Q: What does r²SCAN with HSE06 band edges give for a B-for-C substitution (B_C) in 27R-SiC (Wyck. 3a, frac. coords. 0 0 0.03, most defect-favoring growth limit)?
A: The defect formation energy at mid-gap is 1.51 eV.

Q: What does r²SCAN with HSE06 band edges give for a Ba-for-Rb substitution (Ba_Rb) in Rb2WO4 in C2/m, #12 (4i site at (0.01, 0, 0.24), under the growth conditions most favorable for the defect) (remark: further charges may be stable)?
A: The defect formation energy at mid-gap is -1.02 eV.

Task: estimate the r²SCAN with HSE06 band edges result for a Ga-for-Sn substitution (Ga_Sn) in alpha-PbO2-type SnO2 (defect formation energy minimized over growth conditions) (remark: further charges may be stable).
Answer: defect formation energy at mid-gap 1.86 eV

Q: What does r²SCAN with HSE06 band edges give for Dy on Ag's site in Ag2GaAlO4 in P-3m1 (in equilibrium with the phases into which the crystal would decompose) (remark: further charges may be stable)?
A: The defect formation energy at mid-gap is 5.08 eV.

Task: estimate the r²SCAN with HSE06 band edges result for a H monovacancy (V_H) in LaHPo in P-6m2, #187 (defect formation energy minimized over growth conditions).
Answer: defect formation energy at mid-gap -0.48 eV

Task: estimate the r²SCAN with HSE06 band edges result for O on P's site in AlSiP in P3m1 (site 1b at 1/3 2/3 0.09, in the growth that favours it most).
Answer: defect formation energy at mid-gap 2.22 eV

Q: What does r²SCAN with HSE06 band edges give for a Ba monovacancy (V_Ba) in Ba3MgNb2O9 in P-3m1, #164 (2d position, fractional coordinates 1/3, 2/3, 0.33, growth conditions that best promote this defect)?
A: The defect formation energy at mid-gap is 0.79 eV.

Q: What does r²SCAN with HSE06 band edges give for a Cl-for-O substitution (Cl_O) in Ag2W2O7 in P-1, #2 (Wyckoff position 2i (0.17, 0.51, 0.7), chemical potentials set by the decomposition products)?
A: The defect formation energy at mid-gap is 1.87 eV.

Task: estimate the r²SCAN with HSE06 band edges result for a La-for-Pr substitution (La_Pr) in Pr2(HPO3)3·H2O in P21/c, #14 (Wyckoff position 4e at (0.32, 0.08, 0.27), chemical potentials fixed by the host's decomposition products) (remark: further charges may be stable).
Answer: defect formation energy at mid-gap 0.02 eV

Task: estimate the r²SCAN with HSE06 band edges result for a F-for-S substitution (F_S) in In6S7 in P21/m, #11 (lattice site 2e (0.83, 0.25, 0.97), growth environment where the defect forms most readily).
Answer: defect formation energy at mid-gap 0.56 eV

Task: estimate the r²SCAN with HSE06 band edges result for a Sb-on-Al antisite (Sb_Al) in ordered AlSb0.125As0.875 in F-43m, #216 (lattice site 16e (0.62, 0.62, 0.62), growth environment where the defect forms most readily) (remark: further charges may be stable).
Answer: defect formation energy at mid-gap 2.01 eV

Q: What does r²SCAN with HSE06 band edges give for a native O interstitial (O_i) in Ti2SnO6 in P-31m, #162 (defect formation energy minimized over growth conditions) (remark: further charges may be stable)?
A: The defect formation energy at mid-gap is 3.68 eV.

Task: estimate the r²SCAN+rVV10 with HSE06 band edges result for a N-for-Se substitution (N_Se) in AgCu2TaSe4 in P-42m, #111 (defect formation energy minimized over growth conditions) (remark: further charges may be stable).
Answer: defect formation energy at mid-gap 2.32 eV

Q: What does r²SCAN with HSE06 band edges give for a N-for-O substitution (N_O) in LiNb3O8 in Cmcm, #63 (Wyckoff position 4c at (0, 0.79, 0.25), growth conditions giving the defect its lowest formation energy)?
A: The defect formation energy at mid-gap is 2.70 eV.

Task: estimate the r²SCAN+rVV10 with HSE06 band edges result for I on Se's site in GeAsSe in Pnna (in the growth that favours it most) (remark: further charges may be stable).
Answer: defect formation energy at mid-gap 1.58 eV

Task: estimate the r²SCAN with HSE06 band edges result for an Y-for-Ga substitution (Y_Ga) in beta-Ga2O3 in C2/m, #12 (4i site at (0.34, 0, 0.19), under the growth conditions most favorable for the defect).
Answer: defect formation energy at mid-gap 1.39 eV

Q: What does r²SCAN with HSE06 band edges give for a Cl-for-O substitution (Cl_O) in hexagonal Li2O2 in P63/mmc, #194 (assuming phase equilibrium with the bulk decomposition products)?
A: The defect formation energy at mid-gap is 2.57 eV.

Q: What does r²SCAN with HSE06 band edges give for an Y monovacancy (V_Y) in Y4Al2O9 in P21/c, #14 (lattice site 4e (0.34, 0.13, 0.94), growth environment where the defect forms most readily) (remark: further charges may be stable)?
A: The defect formation energy at mid-gap is 2.11 eV.

Task: estimate the r²SCAN with HSE06 band edges result for a S-on-Se antisite (S_Se) in Cu2ZnGeSe2S2 in Pmn21, #31 (defect formation energy minimized over growth conditions).
Answer: defect formation energy at mid-gap 0.01 eV

Q: What does r²SCAN with HSE06 band edges give for a Be-for-B substitution (Be_B) in huntite-type HoAl3(BO3)4 (lattice site 9e (0.44, 0, 0.5), growth environment where the defect forms most readily) (remark: further charges may be stable)?
A: The defect formation energy at mid-gap is 0.33 eV.

Task: estimate the r²SCAN with HSE06 band edges result for a native Ca interstitial (Ca_i) in CaGeO3 in P-1, #2 (defect formation energy minimized over growth conditions).
Answer: defect formation energy at mid-gap 1.62 eV

Task: estimate the r²SCAN with HSE06 band edges result for substitutional terbium on the silver site in Cu2AgPSe4 in I-42m, No. 121 (under the most favorable growth conditions for the defect) (remark: further charges may be stable).
Answer: defect formation energy at mid-gap 2.44 eV

Q: What does r²SCAN with HSE06 band edges give for Zn vacancy in CdZn2S3 in Cc (site 4a at 0.0 0.25 0.5, in the growth that favours it most)?
A: The defect formation energy at mid-gap is 1.63 eV.

Q: What does r²SCAN with HSE06 band edges give for a Sb-for-Bi substitution (Sb_Bi) in half-Heusler ScNiBi (defect formation energy minimized over growth conditions)?
A: The defect formation energy at mid-gap is -0.03 eV.

Q: What does r²SCAN with HSE06 band edges give for a Cl-for-Se substitution (Cl_Se) in cubic RuSe2 (defect formation energy minimized over growth conditions)?
A: The defect formation energy at mid-gap is 0.57 eV.

Q: What does r²SCAN+rVV10 with HSE06 band edges give for a Sn-on-Hg antisite (Sn_Hg) in Ag2HgSnSe4 in Pmn21, #31 (defect formation energy minimized over growth conditions) (remark: further charges may be stable)?
A: The defect formation energy at mid-gap is 0.55 eV.

Q: What does r²SCAN with HSE06 band edges give for an O-for-S substitution (O_S) in BaRh2Ge4S6 in Pbca, #61 (Wyckoff position 8c at (0.01, 0.11, 0.96), growth conditions giving the defect its lowest formation energy)?
A: The defect formation energy at mid-gap is 0.81 eV.

Q: What does r²SCAN+rVV10 with HSE06 band edges give for a N-for-Te substitution (N_Te) in ZnTe in P63mc, #186 (Wyckoff 2b, x = 1/3, y = 2/3, z = 0.47, at the chemical potential limit most favourable to the defect)?
A: The defect formation energy at mid-gap is 1.47 eV.

Task: estimate the r²SCAN with HSE06 band edges result for Mg on Lu's site in scheelite-type LuVO4 in I41/a (in the growth that favours it most).
Answer: defect formation energy at mid-gap 1.14 eV

Task: estimate the r²SCAN with HSE06 band edges result for a Cl-for-O substitution (Cl_O) in 2H-CuScO2 (defect formation energy minimized over growth conditions) (remark: further charges may be stable).
Answer: defect formation energy at mid-gap 2.88 eV

Q: What does r²SCAN with HSE06 band edges give for H in an interstitial position (H_i) in bridgmanite (MgSiO3) in Pnma, #62 (defect formation energy minimized over growth conditions)?
A: The defect formation energy at mid-gap is 2.47 eV.

Q: What does r²SCAN+rVV10 with HSE06 band edges give for a Li-for-Mg substitution (Li_Mg) in AgMg2AlSe4 in I-42m, #121 (defect formation energy minimized over growth conditions) (remark: further charges may be stable)?
A: The defect formation energy at mid-gap is 0.20 eV.